{"compound": "orthorhombic HfTiAuN", "space_group": "Cmcm", "method": "r²SCAN", "average Hf Bader charge [e]": 1.81, "average Ti Bader charge [e]": 1.47, "average Au Bader charge [e]": -1.31, "average N Bader charge [e]": -1.98}